Computed values

When orthorhombic BaSnOTe (space group Pnma) is calculated with r2SCAN and r2SCAN+rVV10, the electronic permittivity is 9.30, the ionic permittivity is 23.4, the refractive index is 3.05, the birefringence is 1.107, the reflectance below the gap is 0.256 and the electronic polarisability is 19.5 Å³ per formula unit. We ran DFT-r2SCAN on δ-WO$_3$ and found that its electronic permittivity is 5.30, its lowest optical vibration at Γ is 47 cm⁻¹, its highest vibration at Γ, with the longitudinal shift is 1075 cm⁻¹ and its mean frequency of the polar vibrations is 153 cm⁻¹. In the lab, WO3 (P21/c) shows an electronic permittivity of 5 (300 K). When tetragonal BaCu$_2$O$_2$ (space group I4$_1$/amd) is calculated with PBE0, the electronic permittivity is 4.66, the lowest optical vibration at Γ is 60 cm⁻¹ and the highest vibration at Γ, with the longitudinal shift is 640 cm⁻¹. We ran DFT-HSE06 on monoclinic Ca$_3$SiO$_4$Cl$_2$ (space group P2$_1$/c) and found that its electronic permittivity is 2.77, its refractive index is 1.66, its birefringence is 0.027, its reflectance below the gap is 0.062 and its electronic polarisability is 15.2 Å³ per formula unit. When hexagonal Y$_3$CuSiS$_7$ (space group P6$_3$) is calculated with DFT-HSE06, the electronic permittivity is 6.45, the refractive index is 2.54, the birefringence is 0.047, the reflectance below the gap is 0.189 and the electronic polarisability is 37.2 Å³ per formula unit. When Ca2ZrVO6 (space group P21/c) is calculated with r2SCAN+U and HSE06, the electronic permittivity is 4.73, the ionic permittivity is 57.6, the refractive index is 2.17, the birefringence is 0.055, the reflectance below the gap is 0.137 and the electronic polarisability is 15.7 Å³ per formula unit. When triclinic PbC$_2$O$_4$ (space group P$\bar{1}$) is calculated with r2SCAN and r2SCAN+rVV10, the electronic permittivity is 3.56, the ionic permittivity is 9.05, the refractive index is 1.89, the birefringence is 0.210, the reflectance below the gap is 0.094 and the electronic polarisability is 9.84 Å³ per formula unit. We ran r2SCAN+U and HSE06 on MgV5O12 (space group P1) and found that its electronic permittivity is 4.29, its ionic permittivity is 5.82, its refractive index is 2.07, its birefringence is 0.168, its reflectance below the gap is 0.122 and its electronic polarisability is 30.1 Å³ per formula unit. When orthorhombic Li$_6$Sr$_3$Ta$_2$O$_{11}$ (space group Pmma) is calculated with DFT-r2SCAN, the electronic permittivity is 3.46, the ionic permittivity is 10.4, the refractive index is 1.86, the birefringence is 0.033, the reflectance below the gap is 0.090 and the electronic polarisability is 27.5 Å³ per formula unit. We ran DFT-HSE06 on monoclinic BaMg$_2$Ga$_2$N$_4$ (space group Cm) and found that its electronic permittivity is 5.48, its refractive index is 2.34, its birefringence is 0.042, its reflectance below the gap is 0.161 and its electronic polarisability is 17.2 Å³ per formula unit. When monoclinic SrP$_7$ (space group P2$_1$/c) is calculated with DFT-r2SCAN, the electronic permittivity is 9.25, the ionic permittivity is 1.82, the refractive index is 3.04, the birefringence is 0.579, the reflectance below the gap is 0.255 and the electronic polarisability is 30.9 Å³ per formula unit.